{"compound": "Y4PtZn intermetallic", "space_group": "F-43m, No. 216", "method": "r2SCAN", "elastic tensor component C11 [GPa]": 104, "elastic tensor component C12 [GPa]": 41.4, "elastic tensor component C44 [GPa]": 25.3}
{"compound": "C7H9BrClNO4", "space_group": "P-1", "method": "r2SCAN+rVV10", "elastic tensor component C44 [GPa]": 5.0, "elastic tensor component C55 [GPa]": 12.4, "elastic tensor component C66 [GPa]": 6.2, "elastic tensor component C14 [GPa]": 1.2, "elastic tensor component C15 [GPa]": -2.6, "elastic tensor component C16 [GPa]": -0.4}
{"compound": "Sr8Rh2Pd intermetallic", "space_group": "P-1, No. 2", "method": "r2SCAN", "elastic tensor component C44 [GPa]": 8.9, "elastic tensor component C55 [GPa]": 8.4, "elastic tensor component C66 [GPa]": 11.5, "elastic tensor component C14 [GPa]": -1.6, "elastic tensor component C15 [GPa]": 0.2, "elastic tensor component C16 [GPa]": -0.1}
{"compound": "NdMnSi", "space_group": "P4/nmm", "method": "r2SCAN", "elastic tensor component C11 [GPa]": 152, "elastic tensor component C12 [GPa]": 33.1, "elastic tensor component C13 [GPa]": 48.9, "elastic tensor component C33 [GPa]": 113, "elastic tensor component C44 [GPa]": 53.8, "elastic tensor component C66 [GPa]": 69.4}
{"compound": "Mn2P4O13", "space_group": "P21/c, No. 14", "method": "r2SCAN+U", "elastic tensor component C11 [GPa]": 102, "elastic tensor component C12 [GPa]": 36.3, "elastic tensor component C13 [GPa]": 33.1, "elastic tensor component C22 [GPa]": 94.4, "elastic tensor component C23 [GPa]": 7.7, "elastic tensor component C33 [GPa]": 139}
{"compound": "Bi2SiO5", "space_group": "C2/c, No. 15", "method": "r2SCAN", "elastic tensor component C44 [GPa]": 31.2, "elastic tensor component C55 [GPa]": 46.9, "elastic tensor component C66 [GPa]": 29.6, "elastic tensor component C15 [GPa]": 7.9, "elastic tensor component C25 [GPa]": 21.0, "elastic tensor component C35 [GPa]": 10.7}
{"compound": "CaMoF5", "space_group": "P21/c", "method": "r2SCAN+U", "elastic tensor component C11 [GPa]": 40.9, "elastic tensor component C12 [GPa]": 50.4, "elastic tensor component C13 [GPa]": 24.8, "elastic tensor component C22 [GPa]": 95.1, "elastic tensor component C23 [GPa]": 32.5, "elastic tensor component C33 [GPa]": 87.8}
{"compound": "triclinic SmBO3", "method": "r2SCAN", "elastic tensor component C45 [GPa]": -1.4, "elastic tensor component C46 [GPa]": -8.9, "elastic tensor component C56 [GPa]": -14.4}
{"compound": "calcium zirconium ruthenium oxide (CaZrRuO6)", "space_group": "P-31c, No. 163", "method": "r2SCAN", "elastic tensor component C11 [GPa]": 236, "elastic tensor component C12 [GPa]": 123, "elastic tensor component C13 [GPa]": 67.7, "elastic tensor component C33 [GPa]": 99.1, "elastic tensor component C44 [GPa]": 49.1, "elastic tensor component C15 [GPa]": 13.4}
{"compound": "magnesium zinc fluoride (MgZn3F8)", "space_group": "Cm, No. 8", "method": "r2SCAN", "elastic tensor component C44 [GPa]": 15.4, "elastic tensor component C55 [GPa]": 12.4, "elastic tensor component C66 [GPa]": 12.9, "elastic tensor component C15 [GPa]": 4.5, "elastic tensor component C25 [GPa]": -3.5, "elastic tensor component C35 [GPa]": 1.4}
{"compound": "nickel titanium vanadium sulfide (NiTiVS4)", "space_group": "Cm, No. 8", "method": "r2SCAN", "elastic tensor component C46 [GPa]": 4.5}
{"compound": "NiCu3 intermetallic", "space_group": "R-3m, No. 166", "method": "r2SCAN", "elastic tensor component C11 [GPa]": 303, "elastic tensor component C12 [GPa]": 129, "elastic tensor component C13 [GPa]": 106, "elastic tensor component C33 [GPa]": 319, "elastic tensor component C44 [GPa]": 57.4, "elastic tensor component C14 [GPa]": 32.3}
{"compound": "magnesium aluminum oxide (MgAl6O10)", "space_group": "Cm, No. 8", "method": "r2SCAN", "elastic tensor component C46 [GPa]": -45.5}
{"compound": "copper cadmium aluminum telluride (CuCdAlTe3)", "space_group": "Cm, No. 8", "method": "r2SCAN+rVV10", "elastic tensor component C46 [GPa]": -5.9}
{"compound": "Y5Au4Zn", "space_group": "P4/mmm", "method": "r2SCAN", "elastic tensor component C11 [GPa]": 131, "elastic tensor component C12 [GPa]": 67.5, "elastic tensor component C13 [GPa]": 65.7, "elastic tensor component C33 [GPa]": 127, "elastic tensor component C44 [GPa]": 37.8, "elastic tensor component C66 [GPa]": 39.9}
{"compound": "Ca7H12Cl2", "space_group": "P-6, No. 174", "method": "r2SCAN", "elastic tensor component C11 [GPa]": 96.3, "elastic tensor component C12 [GPa]": 25.3, "elastic tensor component C13 [GPa]": 24.0, "elastic tensor component C33 [GPa]": 104, "elastic tensor component C44 [GPa]": 38.2}
{"compound": "K4CuV5O15Cl", "space_group": "P4, No. 75", "method": "r2SCAN", "elastic tensor component C11 [GPa]": 123, "elastic tensor component C12 [GPa]": 58.7, "elastic tensor component C13 [GPa]": 20.1, "elastic tensor component C33 [GPa]": 33.7, "elastic tensor component C44 [GPa]": 13.9, "elastic tensor component C66 [GPa]": 37.1}
{"compound": "strontium aluminum silicide (Sr3Al2Si2)", "space_group": "Immm, No. 71", "method": "r2SCAN", "elastic tensor component C44 [GPa]": 29.2, "elastic tensor component C55 [GPa]": 30.3, "elastic tensor component C66 [GPa]": 36.5}
{"compound": "Li2ZnGeO4", "space_group": "Pmn21, No. 31", "method": "r2SCAN", "elastic tensor component C44 [GPa]": 41.0, "elastic tensor component C55 [GPa]": 42.7, "elastic tensor component C66 [GPa]": 40.5}
{"compound": "Sc4Pt5In intermetallic", "space_group": "P4/mmm, No. 123", "method": "r2SCAN", "elastic tensor component C11 [GPa]": 186, "elastic tensor component C12 [GPa]": 132, "elastic tensor component C13 [GPa]": 129, "elastic tensor component C33 [GPa]": 185, "elastic tensor component C44 [GPa]": 53.1, "elastic tensor component C66 [GPa]": 61.4}
{"compound": "HfZrAuN", "space_group": "Cmcm", "method": "r2SCAN", "elastic tensor component C11 [GPa]": 323, "elastic tensor component C12 [GPa]": 93.9, "elastic tensor component C13 [GPa]": 116, "elastic tensor component C22 [GPa]": 309, "elastic tensor component C23 [GPa]": 145, "elastic tensor component C33 [GPa]": 352}
{"compound": "beryllium arsenide (BeAs2)", "space_group": "C2/c, No. 15", "method": "r2SCAN", "elastic tensor component C11 [GPa]": 138, "elastic tensor component C12 [GPa]": 44.8, "elastic tensor component C13 [GPa]": 48.2, "elastic tensor component C22 [GPa]": 138, "elastic tensor component C23 [GPa]": 48.3, "elastic tensor component C33 [GPa]": 133}
{"compound": "lutetium hafnium oxide (Lu4Hf3O12)", "space_group": "P-1, No. 2", "method": "r2SCAN", "elastic tensor component C44 [GPa]": 94.9, "elastic tensor component C55 [GPa]": 95.1, "elastic tensor component C66 [GPa]": 105, "elastic tensor component C14 [GPa]": -11.1, "elastic tensor component C15 [GPa]": 4.3, "elastic tensor component C16 [GPa]": 0.6}
{"compound": "CuNiFe4O8", "space_group": "C2/m", "method": "r2SCAN+U", "elastic tensor component C11 [GPa]": 279, "elastic tensor component C12 [GPa]": 145, "elastic tensor component C13 [GPa]": 144, "elastic tensor component C22 [GPa]": 324, "elastic tensor component C23 [GPa]": 130, "elastic tensor component C33 [GPa]": 307}
{"compound": "Y4ZnSe2S", "space_group": "P2/m, No. 10", "method": "r2SCAN", "elastic tensor component C44 [GPa]": 59.1, "elastic tensor component C55 [GPa]": 57.7, "elastic tensor component C66 [GPa]": 46.1, "elastic tensor component C15 [GPa]": -18.4, "elastic tensor component C25 [GPa]": 24.6, "elastic tensor component C35 [GPa]": 0.2}
{"compound": "lanthanum vanadium nitride (LaVN3)", "space_group": "P1, No. 1", "method": "r2SCAN", "elastic tensor component C24 [GPa]": 6.0, "elastic tensor component C25 [GPa]": 10.3, "elastic tensor component C26 [GPa]": -1.3, "elastic tensor component C34 [GPa]": 1.4, "elastic tensor component C35 [GPa]": 6.8, "elastic tensor component C36 [GPa]": 1.9}
{"compound": "NaCl-type NdBi", "method": "r2SCAN+rVV10", "elastic tensor component C11 [GPa]": 144, "elastic tensor component C12 [GPa]": 13.9, "elastic tensor component C44 [GPa]": 21.6}
{"compound": "BaMg2PtZn intermetallic", "space_group": "I4mm, No. 107", "method": "r2SCAN", "elastic tensor component C11 [GPa]": 66.3, "elastic tensor component C12 [GPa]": 30.6, "elastic tensor component C13 [GPa]": 37.5, "elastic tensor component C33 [GPa]": 71.0, "elastic tensor component C44 [GPa]": 21.2, "elastic tensor component C66 [GPa]": 20.7}
{"compound": "cesium potassium vanadium sulfide (CsKVS3)", "space_group": "C2/m, No. 12", "method": "r2SCAN+rVV10", "elastic tensor component C11 [GPa]": 42.4, "elastic tensor component C12 [GPa]": 8.7, "elastic tensor component C13 [GPa]": 15.5, "elastic tensor component C22 [GPa]": 44.0, "elastic tensor component C23 [GPa]": 8.7, "elastic tensor component C33 [GPa]": 47.4}
{"compound": "Nb3Mo intermetallic", "space_group": "Fm-3m, No. 225", "method": "r2SCAN", "elastic tensor component C11 [GPa]": 293, "elastic tensor component C12 [GPa]": 149, "elastic tensor component C44 [GPa]": 13.2}
{"compound": "indium ruthenium oxide (InRuO4)", "space_group": "P21/c, No. 14", "method": "r2SCAN", "elastic tensor component C44 [GPa]": 129, "elastic tensor component C55 [GPa]": 90.0, "elastic tensor component C66 [GPa]": 144, "elastic tensor component C15 [GPa]": 47.0, "elastic tensor component C25 [GPa]": -13.3, "elastic tensor component C35 [GPa]": 35.4}
{"compound": "Sc6SnSb5", "space_group": "C2/m", "method": "r2SCAN+rVV10", "elastic tensor component C11 [GPa]": 115, "elastic tensor component C12 [GPa]": 41.8, "elastic tensor component C13 [GPa]": 57.5, "elastic tensor component C22 [GPa]": 115, "elastic tensor component C23 [GPa]": 57.9, "elastic tensor component C33 [GPa]": 98.6}